Simulation summary

Task: estimate the r²SCAN result for CrMn2Ru in Fm-3m.
Answer: mean Bader basin volume (Cr) 12.3 Å³, mean Bader basin volume (Mn) 11.8 Å³ and mean Bader basin volume (Ru) 19.0 Å³

Q: What does r²SCAN give for Pd3ZnSb8 in R-3?
A: The mean Bader basin volume (Pd) is 19.9 Å³, the mean Bader basin volume (Zn) is 16.0 Å³ and the mean Bader basin volume (Sb) is 26.0 Å³.

Q: What does r2SCAN+rVV10 give for Y8Sn3AsTe4 in R-3m?
A: The mean Bader basin volume (Y) is 17.1 Å³, the mean Bader basin volume (Sn) is 41.5 Å³, the mean Bader basin volume (As) is 36.4 Å³ and the mean Bader basin volume (Te) is 41.9 Å³.

Task: estimate the r²SCAN result for NdRuSi2 in P21/m.
Answer: mean Bader basin volume (Nd) 19.5 Å³, mean Bader basin volume (Ru) 20.3 Å³ and mean Bader basin volume (Si) 17.1 Å³

Q: What does r²SCAN give for AuScO2 in P63/mmc?
A: The mean Bader basin volume (Au) is 21.6 Å³, the mean Bader basin volume (Sc) is 8.4 Å³ and the mean Bader basin volume (O) is 12.6 Å³.

Q: What does r²SCAN give for TiW in Pmmn?
A: The mean Bader basin volume (Ti) is 11.2 Å³ and the mean Bader basin volume (W) is 21.2 Å³.

Q: What does r2SCAN+rVV10 give for C6N2Se2S2Cl2 in P21/c?
A: The mean Bader basin volume (C) is 8.5 Å³, the mean Bader basin volume (N) is 13.8 Å³, the mean Bader basin volume (Se) is 24.3 Å³, the mean Bader basin volume (S) is 24.3 Å³ and the mean Bader basin volume (Cl) is 26.1 Å³.

Task: estimate the r²SCAN result for Pd2Ge in I4/mmm.
Answer: mean Bader basin volume (Pd) 18.0 Å³ and mean Bader basin volume (Ge) 13.4 Å³

Task: estimate the r²SCAN result for Ti5RuZn4 in P4/mmm.
Answer: mean Bader basin volume (Ti) 11.3 Å³, mean Bader basin volume (Ru) 21.1 Å³ and mean Bader basin volume (Zn) 18.2 Å³

Q: What does r²SCAN give for MnIrGe in P-62m?
A: The mean Bader basin volume (Mn) is 10.5 Å³, the mean Bader basin volume (Ir) is 19.6 Å³ and the mean Bader basin volume (Ge) is 14.0 Å³.

Q: What does r²SCAN give for Zr3Rh4Cu in Pmmm?
A: The mean Bader basin volume (Zr) is 12.8 Å³, the mean Bader basin volume (Rh) is 19.8 Å³ and the mean Bader basin volume (Cu) is 12.9 Å³.

Q: What does r²SCAN give for Ca8Zn2Al in Immm?
A: The mean Bader basin volume (Ca) is 19.8 Å³, the mean Bader basin volume (Zn) is 62.0 Å³ and the mean Bader basin volume (Al) is 64.8 Å³.

Q: What does r²SCAN give for La2IrAg in P21/m?
A: The mean Bader basin volume (La) is 23.9 Å³, the mean Bader basin volume (Ir) is 29.6 Å³ and the mean Bader basin volume (Ag) is 30.2 Å³.

Q: What does r²SCAN give for TiSnBi in Fddd?
A: The mean Bader basin volume (Ti) is 12.7 Å³, the mean Bader basin volume (Sn) is 27.9 Å³ and the mean Bader basin volume (Bi) is 29.1 Å³.

Task: estimate the r²SCAN result for skutterudite IrP3.
Answer: mean Bader basin volume (Ir) 17.6 Å³ and mean Bader basin volume (P) 15.7 Å³

Q: What does r2SCAN+rVV10 give for Hf2Te3 in P21/m?
A: The mean Bader basin volume (Hf) is 15.7 Å³ and the mean Bader basin volume (Te) is 35.9 Å³.